First-principles data

Within DFT (r2SCAN), RhSiZr (101) (No. 62) is found to have a surface energy of 2.10 J/m2. SrAlB2O6 (R-3) was studied in MACE-MPA-0 (machine-learned potential) (remark: without LO-TO splitting), where its top optical phonon equals 1099 cm-1. BiCGaLa4 (No. 63) was studied in DFT (r2SCAN), where its band centre from the Fermi level (filled shells, Bi 6p) equals -2.35 eV. Within r2SCAN with spin–orbit coupling, CrO6TiV (No. 102) is found to have an orbital moments (spins along c, Cr) of -0.026 μB, an orbital moments (spins along c, V) of -0.005 μB, an orbital moments (spins along a, Cr) of -0.026 μB and an orbital moments (spins along a, V) of -0.005 μB. Within DFT (r2SCAN), As3FeLa2Rh4 (No. 115) is found to have a lattice constant a of 4.224 Å, a lattice constant c of 10.23 Å, a density of 8.826 g/cm³ and a mean distance to the nearest neighbour of 2.621 Å. AuEuSb (No. 194) was studied in r2SCAN+rVV10, where its mean Bader charge (Eu) equals 1.39 e, its mean Bader charge (Au) equals -0.88 e and its mean Bader charge (Sb) equals -0.51 e. Ba2PSb2Sn2 (No. 12) was studied in r2SCAN+rVV10, where its elastic constant (C11) equals 70.9 GPa, its elastic constant (C12) equals 6.8 GPa, its elastic constant (C13) equals 25.8 GPa, its elastic constant (C22) equals 76.2 GPa, its elastic constant (C23) equals 28.3 GPa and its elastic constant (C33) equals 66.7 GPa. Within r2SCAN+rVV10, monoclinic Lu2SiO5(11-1) on a SnSe(111) [Cmcm] substrate is found to have a work of separation of 1.01 J/m², a shortest distance across of 2.20 Å and an interface dipole of -1.03 eV. Within r2SCAN+rVV10, Nb2NiS2Se4 (No. 12) is found to have a quadrupole coupling size (Nb) of 29.9 MHz, a highest NQR line (Nb) of 4.69 MHz, a field gradient Vzz (S) of -6.55 ×10²¹ V/m², a field gradient's asymmetry (S) of 0.81, a quadrupole coupling size (S) of 11.0 MHz and a highest NQR line (S) of 6.07 MHz. Within r2SCAN+rVV10, C8H10Cd2N4O10S (No. 2) is found to have a mean Bader basin volume (Cd) of 14.9 Å³, a mean Bader basin volume (C) of 8.4 Å³, a mean Bader basin volume (O) of 16.9 Å³, a mean Bader basin volume (N) of 14.0 Å³, a mean Bader basin volume (H) of 3.7 Å³ and a mean Bader basin volume (S) of 3.5 Å³. Within DFT (r2SCAN), ordered RhIn0.2Al0.8 (No. 123) is found to have a width of hyperbolic range of 0.00 eV and a mean interband ε2 from 800 to 2500 nm of 25. Within r2SCAN+rVV10, cubic ScPt3(100) on a TiO2(100) [P42/mnm] substrate (remark: this method failed a lab check: work of separation) is found to have a work of separation of 1.63 J/m². ordered Cd0.75Zn0.25O (No. 215) (-1% (110) biaxial strain) was studied in DFT (PBEsol), where its lowest optical phonon at the zone centre (negative if imaginary) equals 70.41 cm⁻¹. Within SevenNet-l3i5 (machine-learned potential), CuNi2Zn4 (No. 139) is found to have a lowest optical phonon at the zone centre (negative if imaginary) of 38.51 cm⁻¹. Within hybrid DFT (HSE06), La_{Au}^0 in AuLaOS (No. 67) (32 atoms per supercell, pure elements as reference) (remark: doubtful: it includes the strain energy of another functional's geometry) is found to have a defect formation energy of -1.53 eV. Er5Ga3 on 4H-SiC(000-1) was studied in DFT (r2SCAN), where its interface energy equals 1.12 J/m². Within r2SCAN, against HSE06's band edges, Ni_{Cu} in kesterite Cu2S4SiZn is found to have a defect's donor level, below the conduction-band bottom of 2.24 eV, a defect's acceptor level, above the valence-band top of 2.21 eV, a defect's deepest level, from the nearer band edge of 0.78 eV, a peak energy of the acceptor's emission of 2.00 eV and a defect's classical barrier to capture of 4.79 eV. Within hybrid DFT (HSE06), CWZr (No. 189) is found to have a density of states within about 0.2 eV of the Fermi level of 0.605 states/eV per atom. Within DFT (r2SCAN), ordered Mg0.2Zn0.8Rh (No. 123) is found to have a mean Bader charge (Mg) of 1.59 e, a mean Bader charge (Rh) of -0.68 e and a mean Bader charge (Zn) of 0.46 e. ordered Cu3Sb0.5As0.5 (No. 199) was studied in DFT (r2SCAN), where its volume equals 14.6 Å³/atom. amorphous indium gallium zinc oxide (In0.71Ga0.16Zn0.13O1.435) was studied in r2SCAN+rVV10 (remark: a learned potential made the glass), where its density equals 6.65 g/cm³. In the lab, Se (P3121) shows an electronic permittivity of 8 (in the basal plane, 298 K, crystalline), a refractive index of 2.9 (hexagonal, at 4000 nm, in the basal plane) and a size of the birefringence of 1.04 (trigonal). Within r2SCAN and r2SCAN+rVV10, trigonal Se (No. 152) is found to have an electronic permittivity of 10.7, an ionic permittivity of 1.13, a refractive index of 3.27, a birefringence of 0.775, a reflectance below the gap of 0.282 and an electronic polarisability of 4.90 Å³ per formula unit. Within hybrid DFT (HSE06), Ba2O6SrU (No. 14) is found to have a computed band gap of 4.17 eV. MgS3Zn2 (No. 36) was studied in DFT (r2SCAN), where its highest phonon frequency equals 393 cm-1, its highest longitudinal phonon frequency at gamma equals 393 cm-1, its mean phonon frequency equals 224 cm-1, its Debye temperature of the mean phonon frequency equals 430 K, its widest phonon gap equals 36 cm-1 and its zero point energy equals 41.7 meV/atom.